Computed values

With r2SCAN, we obtain for YSc (space group Pmma) a Bader partial charge averaged over Y sites of 0.52 e.

With r2SCAN+rVV10, we obtain for Er5CoSb2 (space group Pnma) a Bader partial charge averaged over Er sites of 1.25 e, a Bader partial charge averaged over Co sites of -2.42 e and a Bader partial charge averaged over Sb sites of -1.92 e.

With r2SCAN, we obtain for Ba2Hg3Pd7O14 (space group C2/m) a Bader partial charge averaged over Ba sites of 1.65 e, a Bader partial charge averaged over Hg sites of 0.74 e, a Bader partial charge averaged over Pd sites of 1.09 e and a Bader partial charge averaged over O sites of -0.94 e.

With r2SCAN, we obtain for CoRhZnSn (space group F-43m) a Bader partial charge averaged over Co sites of -0.03 e, a Bader partial charge averaged over Rh sites of -0.87 e, a Bader partial charge averaged over Zn sites of 0.39 e and a Bader partial charge averaged over Sn sites of 0.51 e.

Calculations on Co2CrO5 (space group C2/c) with r2SCAN+U yield a Bader partial charge averaged over Co sites of 1.54 e, a Bader partial charge averaged over Cr sites of 2.04 e and a Bader partial charge averaged over O sites of -1.03 e.

With r2SCAN, we obtain for SrHg3 (space group P6_3/mmc) a Bader partial charge averaged over Sr sites of 1.43 e and a Bader partial charge averaged over Hg sites of -0.48 e.

With r2SCAN+rVV10, we obtain for C16H12Cu2HgI4N2S (space group C2/c) a Bader partial charge averaged over N sites of -1.36 e, a Bader partial charge averaged over H sites of 0.08 e, a Bader partial charge averaged over Cu sites of 0.58 e, a Bader partial charge averaged over Hg sites of 0.43 e, a Bader partial charge averaged over C sites of 0.11 e and a Bader partial charge averaged over S sites of -0.05 e.

Calculations on YScNi2Zn (space group Imm2) with r2SCAN yield a Bader partial charge averaged over Y sites of 1.51 e, a Bader partial charge averaged over Sc sites of 1.47 e, a Bader partial charge averaged over Ni sites of -1.21 e and a Bader partial charge averaged over Zn sites of -0.57 e.

Calculations on Mo2RuB2 (space group Pnnm) with r2SCAN yield a Bader partial charge averaged over Mo sites of 0.84 e, a Bader partial charge averaged over Ru sites of -0.38 e and a Bader partial charge averaged over B sites of -0.65 e.

Calculations on YHfGa3 (space group Cmcm) with r2SCAN yield a Bader partial charge averaged over Y sites of 1.63 e, a Bader partial charge averaged over Hf sites of 1.37 e and a Bader partial charge averaged over Ga sites of -1.00 e.

With r2SCAN, we obtain for Pd8GaSb2 (space group C2/m) a Bader partial charge averaged over Pd sites of -0.24 e, a Bader partial charge averaged over Ga sites of 0.66 e and a Bader partial charge averaged over Sb sites of 0.63 e.

Calculations on C9H15NO7 (space group Cc) with r2SCAN+rVV10 yield a Bader partial charge averaged over C sites of 0.58 e, a Bader partial charge averaged over H sites of 0.25 e, a Bader partial charge averaged over O sites of -1.19 e and a Bader partial charge averaged over N sites of -0.65 e.

Calculations on ScMgIr2 (space group Fm-3m) with r2SCAN yield a Bader partial charge averaged over Sc sites of 1.62 e, a Bader partial charge averaged over Mg sites of 1.62 e and a Bader partial charge averaged over Ir sites of -1.62 e.

Calculations on Y2Ru5ZnB2 (space group P4/mbm) with r2SCAN yield a Bader partial charge averaged over Y sites of 1.61 e, a Bader partial charge averaged over Ru sites of -0.50 e, a Bader partial charge averaged over Zn sites of 0.04 e and a Bader partial charge averaged over B sites of -0.38 e.

With r2SCAN+rVV10, we obtain for K3TlIn2Cl6 (space group C2/m) a Bader partial charge averaged over K sites of 0.85 e, a Bader partial charge averaged over Tl sites of 0.72 e, a Bader partial charge averaged over In sites of 0.78 e and a Bader partial charge averaged over Cl sites of -0.80 e.

Calculations on RbK2Mg2F7 (space group I4/mmm) with r2SCAN yield a Bader partial charge averaged over Rb sites of 0.89 e, a Bader partial charge averaged over K sites of 0.89 e, a Bader partial charge averaged over Mg sites of 1.79 e and a Bader partial charge averaged over F sites of -0.89 e.

Calculations on Ag2MnF8 (space group P-3m1) with r2SCAN+U yield a Bader partial charge averaged over Ag sites of 1.32 e, a Bader partial charge averaged over Mn sites of 2.28 e and a Bader partial charge averaged over F sites of -0.62 e.

Calculations on TaAgZn2 (space group P4/mmm) with r2SCAN yield a Bader partial charge averaged over Ta sites of 0.51 e, a Bader partial charge averaged over Ag sites of -0.25 e and a Bader partial charge averaged over Zn sites of -0.13 e.

Calculations on MoNi2Rh (space group Pmmn) with r2SCAN yield a Bader partial charge averaged over Mo sites of 0.88 e, a Bader partial charge averaged over Ni sites of -0.16 e and a Bader partial charge averaged over Rh sites of -0.56 e.

With r2SCAN, we obtain for Au5As3 (space group Amm2) a Bader partial charge averaged over Au sites of -0.10 e and a Bader partial charge averaged over As sites of 0.17 e.

With r2SCAN, we obtain for Bi4Ta3O14 (space group C2/c) a Bader partial charge averaged over Bi sites of 2.07 e, a Bader partial charge averaged over Ta sites of 3.03 e and a Bader partial charge averaged over O sites of -1.24 e.

With r2SCAN, we obtain for ScAsSe (space group I4/mmm) a Bader partial charge averaged over Sc sites of 1.73 e, a Bader partial charge averaged over As sites of -0.53 e and a Bader partial charge averaged over Se sites of -1.20 e.

Calculations on Hf3CuC (space group Cmcm) with r2SCAN yield a Bader partial charge averaged over Hf sites of 1.38 e, a Bader partial charge averaged over Cu sites of -1.81 e and a Bader partial charge averaged over C sites of -2.32 e.

With r2SCAN+rVV10, we obtain for Ag3SbSe4 (space group I-42m) a Bader partial charge averaged over Ag sites of 0.33 e, a Bader partial charge averaged over Sb sites of 1.16 e and a Bader partial charge averaged over Se sites of -0.54 e.

With r2SCAN+rVV10, we obtain for C8H7ClO3 (space group P21) a Bader partial charge averaged over C sites of 0.28 e, a Bader partial charge averaged over H sites of 0.24 e, a Bader partial charge averaged over O sites of -1.22 e and a Bader partial charge averaged over Cl sites of -0.26 e.

With r2SCAN, we obtain for MnFeAl (space group Pnma) a Bader partial charge averaged over Mn sites of 0.00 e, a Bader partial charge averaged over Fe sites of -1.23 e and a Bader partial charge averaged over Al sites of 1.22 e.

Calculations on MnSc2ZrS6 (space group R3) with r2SCAN yield a Bader partial charge averaged over Mn sites of 1.32 e, a Bader partial charge averaged over Sc sites of 1.89 e, a Bader partial charge averaged over Zr sites of 2.21 e and a Bader partial charge averaged over S sites of -1.22 e.

With r2SCAN, we obtain for CuZn2AsO6 (space group C2/c) a Bader partial charge averaged over Cu sites of 1.35 e, a Bader partial charge averaged over Zn sites of 1.38 e, a Bader partial charge averaged over As sites of 2.87 e and a Bader partial charge averaged over O sites of -1.16 e.

With r2SCAN+rVV10, we obtain for Sr2Pd (space group C2/m) a Bader partial charge averaged over Sr sites of 0.94 e and a Bader partial charge averaged over Pd sites of -1.88 e.

With r2SCAN+rVV10, we obtain for Ba2SbI (space group R-3m) a Bader partial charge averaged over Ba sites of 1.35 e, a Bader partial charge averaged over Sb sites of -1.85 e and a Bader partial charge averaged over I sites of -0.84 e.

Calculations on VFeRuIr (space group Pmmm) with r2SCAN yield a Bader partial charge averaged over V sites of 1.24 e, a Bader partial charge averaged over Fe sites of 0.46 e, a Bader partial charge averaged over Ru sites of -0.53 e and a Bader partial charge averaged over Ir sites of -1.17 e.

With r2SCAN+rVV10, we obtain for Rb3ThPu2Se6 (space group C2/m) a Bader partial charge averaged over Rb sites of 0.79 e, a Bader partial charge averaged over Th sites of 2.22 e, a Bader partial charge averaged over Pu sites of 1.62 e and a Bader partial charge averaged over Se sites of -1.30 e.